First-principles data

[PET-OMat-S+D3(BJ) (machine-learned potential)] GeS2 (space group I-42d) (remark: doubtful: it relaxed to a cell whose proportions differ from the given one's by over 8%): unit cell volume = 273.5 Å³, number of atoms in the cell = 12
[GFN1-xTB (tight binding)] W2S3Se (space group Pm): unit cell volume = 103.6 Å³, number of formula units Z = 1
[WC] Sr2CdBi2 (space group Cmc21): unit cell volume (Z = 4) = 673.7 Å³, volume per atom = 33.68 Å³
[HSEsol] LuAu4Sn (space group P6/mmm): unit cell volume (Z = 1) = 117.7 Å³, volume per atom = 19.62 Å³
[r2SCAN+rVV10] BrOSb (space group C2/m): unit cell volume (Z = 4) = 284.5 Å³
[r2SCAN] BiC3Ti4 (space group C2/m): unit cell volume (96 atoms) = 1328 Å³, volume per atom = 13.83 Å³
[PET-MAD-S 1.6 (machine-learned potential)] Ga2InSb3 (space group Cmc2_1): unit cell volume = 740.9 Å³, number of formula units Z = 4
[HSE06] MgZn3Te2SSe (space group Amm2): unit cell volume = 416.2 Å³, number of formula units Z = 2
[PBEsol] Ba2NaO (space group Cmme): unit cell volume (Z = 4) = 677.4 Å³
[PBEsol] AsGa3Sb2 (space group I-4m2): unit cell volume (12 atoms) = 317.9 Å³
[N12] BeO (space group P4_2/mnm): unit cell volume (Z = 4) = 56.34 Å³
[LDA] B1 CaSe: unit cell volume = 195.3 Å³, number of formula units Z = 4, volume per atom = 24.41 Å³